Calculations on tetragonal thallium silver manganese sulfide (TlAg$_{2}$MnS$_{4}$) (I$\bar{4}$2m, No. 121) with DFT-HSE06 yield a calculated energy gap for one spin direction of 2.36 eV.